{"compound": "BaCu2As2", "space_group": "I4/mmm", "method": "RPBE", "cell volume [Å³]": 219.9, "number of formula units Z": 2}
{"compound": "RbBe4As2P", "space_group": "C2/m", "method": "SevenNet-0 (machine-learned potential)", "unit cell volume (16 atoms) [Å³]": 279.6}
{"compound": "Li3CuO2", "space_group": "Pnnm", "method": "r²SCANh", "cell volume V [Å³]": 118.8, "number of atoms in the cell": 12}
{"compound": "VCdI4", "space_group": "C2/m", "method": "r²SCAN+D3(BJ)", "unit-cell volume [Å³]": 412.3, "number of atoms in the cell": 12}
{"compound": "IrRh", "space_group": "Pmm2", "method": "r²SCAN", "conventional cell volume [Å³]": 84.09, "number of atoms in the cell": 6}
{"compound": "NiAuF4", "space_group": "P-1", "method": "r²SCAN+U", "unit cell volume [Å³]": 78.84, "number of formula units Z": 1}
{"compound": "Ti3ZrN4", "space_group": "P-6m2", "method": "SevenNet-0 (machine-learned potential)", "volume of the unit cell (8 atoms) [Å³]": 82.41, "volume per atom [Å³]": 10.30}
{"compound": "MgSnS2", "space_group": "P4/mmm", "method": "PET-OMAD-S (machine-learned potential)", "conventional cell volume (4 atoms) [Å³]": 83.58, "volume per atom [Å³]": 20.89}
{"compound": "K2GeBr2Cl2", "space_group": "Pbam", "method": "r²SCAN+rVV10", "unit cell volume (14 atoms) [Å³]": 428.1}
{"compound": "ScNb3Re2", "space_group": "Imm2", "method": "PET-OMAD-S (machine-learned potential)", "volume of the conventional unit cell [Å³]": 211.9, "number of atoms in the cell": 12}
{"compound": "BaSrGa2", "space_group": "P4/mmm", "method": "r²SCAN", "unit cell volume (4 atoms) [Å³]": 126.4}
{"compound": "TiWCoRu5Al4", "space_group": "Pmm2", "method": "GGA-PBEsol", "cell volume [Å³]": 160.4, "number of formula units Z": 1}
{"compound": "Cd3Be3S2Se4", "space_group": "P3m1", "method": "PET-OMat-S (machine-learned potential)", "cell volume V [Å³]": 265.7, "number of formula units Z": 1}
{"compound": "CsBCl4", "space_group": "Pnma", "method": "r²SCAN+rVV10", "cell volume [Å³]": 666.2, "number of atoms in the cell": 24}
{"compound": "potassium aluminate", "space_group": "P-3m1", "method": "LDA", "unit cell volume [Å³]": 43.38, "number of atoms in the cell": 4, "volume per atom [Å³]": 10.85}
{"compound": "ScB3O6", "space_group": "C2", "method": "MACE-MPA-0 (machine-learned potential)", "cell volume V (20 atoms) [Å³]": 238.8}
{"compound": "AcLaTl2TeSe3", "space_group": "Pm", "method": "HSE06", "cell volume (8 atoms) [Å³]": 280.7}
{"compound": "W2CrMn", "space_group": "Fm-3m", "method": "r²SCAN", "cell volume V (16 atoms) [Å³]": 214.7, "volume per atom [Å³]": 13.42}
{"compound": "BaAg2Ga", "space_group": "R-3m", "method": "r²SCAN", "unit cell volume (hexagonal axes) [Å³]": 318.7, "number of formula units Z": 3}
{"compound": "Zr2In", "space_group": "C2/m", "method": "r²SCAN", "unit cell volume (12 atoms) [Å³]": 272.6}
{"compound": "Zr3TiS", "space_group": "Pm-3m", "method": "GGA-PBEsol", "conventional cell volume [Å³]": 108.1, "number of atoms in the cell": 5}
{"compound": "Zr2Zn3Al3", "space_group": "Pmmm", "method": "GAM", "unit cell volume (Z = 1) [Å³]": 134.2}
{"compound": "RbNaPdH2", "space_group": "P4/nmm", "method": "r²SCAN", "volume of the unit cell [Å³]": 190.7, "number of atoms in the cell": 10}
{"compound": "TeSe2", "space_group": "P2", "method": "r²SCAN+D3", "cell volume V [Å³]": 92.13, "number of atoms in the cell": 3}
{"compound": "indium(III) bromide", "space_group": "C2/m", "method": "SCAN", "volume of the unit cell [Å³]": 517.8, "number of atoms in the cell": 16}
{"compound": "Pb3SSe2", "space_group": "P21/m", "method": "r²SCAN", "unit cell volume [Å³]": 342.2, "number of atoms in the cell": 12}
{"compound": "rock-salt manganese(II) oxide", "method": "r²SCAN", "unit cell volume [Å³]": 86.00, "number of formula units Z": 4}
{"compound": "Co2PtNiSi4", "space_group": "Pm", "method": "GGA-PBEsol", "conventional cell volume [Å³]": 99.72, "number of formula units Z": 1}
{"compound": "HfZrTi2S8", "space_group": "P3m1", "method": "rVV10", "unit cell volume [Å³]": 255.2, "number of atoms in the cell": 12}
{"compound": "K4ZnP2", "space_group": "R-3m", "method": "revPBE", "unit cell volume (hexagonal axes) [Å³]": 746.5, "number of atoms in the cell": 21}
{"compound": "TiPtCu4", "space_group": "F-43m", "method": "GGA-PBEsol", "volume of the unit cell [Å³]": 299.7, "number of formula units Z": 4}
{"compound": "NaNi3O6", "space_group": "C2/m", "method": "r²SCAN+U", "unit-cell volume (20 atoms) [Å³]": 229.6, "volume per atom [Å³]": 11.48}